{"compound": "hexagonal AlNi2Ca", "space_group": "P63/mmc", "method": "r2SCAN meta-GGA", "reflectance at 450 nm [%]": 52, "reflectance at 550 nm [%]": 49, "reflectance at 633 nm [%]": 52, "reflectance at 650 nm [%]": 54}
{"compound": "orthorhombic Zn5Mg12Ca", "space_group": "Immm", "method": "r2SCAN meta-GGA", "reflectance at 450 nm [%]": 82, "reflectance at 550 nm [%]": 81, "reflectance at 633 nm [%]": 82, "reflectance at 650 nm [%]": 82}
{"compound": "Mg2VRh3", "space_group": "P4/mmm", "method": "r2SCAN meta-GGA", "reflectance at 450 nm [%]": 54, "reflectance at 550 nm [%]": 55, "reflectance at 633 nm [%]": 58, "reflectance at 650 nm [%]": 58}
{"compound": "cubic AgPtNb6", "space_group": "Pm-3", "method": "r2SCAN meta-GGA", "reflectance at 450 nm [%]": 66, "reflectance at 550 nm [%]": 65, "reflectance at 633 nm [%]": 65, "reflectance at 650 nm [%]": 65}
{"compound": "rhombohedral AgPt2Pd", "space_group": "R-3m", "method": "r2SCAN meta-GGA", "reflectance at 450 nm [%]": 63, "reflectance at 550 nm [%]": 67, "reflectance at 633 nm [%]": 70, "reflectance at 650 nm [%]": 71}
{"compound": "orthorhombic Pt2NiMo", "space_group": "Pmmm", "method": "r2SCAN meta-GGA", "reflectance at 450 nm [%]": 70, "reflectance at 550 nm [%]": 69, "reflectance at 633 nm [%]": 66, "reflectance at 650 nm [%]": 66}
{"compound": "hexagonal Zn6ZrHf", "space_group": "P-6m2", "method": "r2SCAN meta-GGA", "reflectance at 450 nm [%]": 49, "reflectance at 550 nm [%]": 53, "reflectance at 633 nm [%]": 53, "reflectance at 650 nm [%]": 54}
{"compound": "tetragonal Ru2NbZr", "space_group": "P4/mmm", "method": "r2SCAN meta-GGA", "reflectance at 450 nm [%]": 56, "reflectance at 550 nm [%]": 54, "reflectance at 633 nm [%]": 52, "reflectance at 650 nm [%]": 51}
{"compound": "tetragonal In2Pt9Mg", "space_group": "P4/mmm", "method": "r2SCAN meta-GGA", "reflectance at 450 nm [%]": 60, "reflectance at 550 nm [%]": 69, "reflectance at 633 nm [%]": 63, "reflectance at 650 nm [%]": 61}
{"compound": "monoclinic Ir2La2Si", "space_group": "C2/c", "method": "r2SCAN meta-GGA", "reflectance at 450 nm [%]": 48, "reflectance at 550 nm [%]": 47, "reflectance at 633 nm [%]": 50, "reflectance at 650 nm [%]": 51}
{"compound": "tetragonal Pt4PdSr2Si3", "space_group": "P-4m2", "method": "r2SCAN meta-GGA", "reflectance at 450 nm [%]": 52, "reflectance at 550 nm [%]": 52, "reflectance at 633 nm [%]": 55, "reflectance at 650 nm [%]": 56}
{"compound": "orthorhombic Pd3Rh3Ti2", "space_group": "Pmmm", "method": "r2SCAN meta-GGA", "reflectance at 450 nm [%]": 67, "reflectance at 550 nm [%]": 67, "reflectance at 633 nm [%]": 64, "reflectance at 650 nm [%]": 64}
{"compound": "ZrTeS", "space_group": "R3m", "method": "r2SCAN+rVV10", "reflectance at 450 nm [%]": 26, "reflectance at 550 nm [%]": 38, "reflectance at 633 nm [%]": 49, "reflectance at 650 nm [%]": 51}
{"compound": "tetragonal ZrPTe", "space_group": "P4/nmm", "method": "r2SCAN+rVV10", "reflectance at 450 nm [%]": 44, "reflectance at 550 nm [%]": 38, "reflectance at 633 nm [%]": 35, "reflectance at 650 nm [%]": 34}
{"compound": "hexagonal Ti3BBi", "space_group": "P63/mmc", "method": "r2SCAN meta-GGA", "reflectance at 450 nm [%]": 46, "reflectance at 550 nm [%]": 41, "reflectance at 633 nm [%]": 49, "reflectance at 650 nm [%]": 50}
{"compound": "Mg2HfIr3", "space_group": "Cmmm", "method": "r2SCAN meta-GGA", "reflectance at 450 nm [%]": 47, "reflectance at 550 nm [%]": 53, "reflectance at 633 nm [%]": 58, "reflectance at 650 nm [%]": 59}
{"compound": "HfNiAs", "space_group": "Pnma", "method": "r2SCAN meta-GGA", "reflectance at 450 nm [%]": 45, "reflectance at 550 nm [%]": 47, "reflectance at 633 nm [%]": 49, "reflectance at 650 nm [%]": 50}
{"compound": "rhombohedral EuSrTe2", "space_group": "R-3m", "method": "r2SCAN+rVV10", "reflectance at 450 nm [%]": 26, "reflectance at 550 nm [%]": 21, "reflectance at 633 nm [%]": 19, "reflectance at 650 nm [%]": 19}
{"compound": "orthorhombic In2ZnSc", "space_group": "Cmcm", "method": "r2SCAN meta-GGA", "reflectance at 450 nm [%]": 55, "reflectance at 550 nm [%]": 65, "reflectance at 633 nm [%]": 66, "reflectance at 650 nm [%]": 65}
{"compound": "WGa12Al6", "space_group": "R-3", "method": "r2SCAN meta-GGA", "reflectance at 450 nm [%]": 69, "reflectance at 550 nm [%]": 70, "reflectance at 633 nm [%]": 72, "reflectance at 650 nm [%]": 72}
{"compound": "monoclinic Y6GeSb3Se2", "space_group": "C2/m", "method": "r2SCAN+rVV10", "reflectance at 450 nm [%]": 35, "reflectance at 550 nm [%]": 36, "reflectance at 633 nm [%]": 37, "reflectance at 650 nm [%]": 38}
{"compound": "rhombohedral Al4IrRuNi2", "space_group": "R-3m", "method": "r2SCAN meta-GGA", "reflectance at 450 nm [%]": 40, "reflectance at 550 nm [%]": 48, "reflectance at 633 nm [%]": 51, "reflectance at 650 nm [%]": 51}
{"compound": "trigonal Fe2Si3", "space_group": "P-3m1", "method": "r2SCAN meta-GGA", "reflectance at 450 nm [%]": 36, "reflectance at 550 nm [%]": 36, "reflectance at 633 nm [%]": 42, "reflectance at 650 nm [%]": 43}
{"compound": "rhombohedral Ti3SbS8", "space_group": "R-3m", "method": "r2SCAN+rVV10", "reflectance at 450 nm [%]": 25, "reflectance at 550 nm [%]": 34, "reflectance at 633 nm [%]": 37, "reflectance at 650 nm [%]": 38}